trigonal RbVWCl$_6$ in No. 156 by r²SCAN+U => net moment 0.00 μB/formula unit
monoclinic MgBe$_2$F$_6$ in No. 5 by HSEsol => magnetic moment per formula unit 0.00 μB
tetragonal Ca$_3$SbF$_4$ in No. 123 by r²SCAN+rVV10 => total magnetic moment 0.00 μB per formula unit
orthorhombic K$_2$NaInAs$_2$ in No. 72 by r²SCAN+rVV10 => total magnetization per formula unit 0.00 μ_B